HSE06 gives the (Na_Sn + Na_Sn) complex in α-SnO (P4/nmm) (remark: shallow levels aren't counted) an only stable charge of -2 e.

HSE06 gives N on P's site next to Zn on In's site in zinc-blende InP (F-43m) (remark: shallow levels aren't counted) an only stable charge of -1 e.